Calculated properties

According to Ziman's formula (on r²SCAN's electron-phonon coupling, with PBEsol's spin-orbit correction), ZrReSi [P-62m] (spin-orbit: if heavy) has a relative increase in electron-phonon resistivity with temperature at room temperature in r²SCAN (spin-orbit correction included, if any) of 0.392 % per K.